DFT results

| Crystal | Space group | Theory | Mean atomic volume [Å³ per atom] |
|---|---|---|---|
| K4SnTe2Se2 | Pnma | r²SCAN+rVV10 | 37 |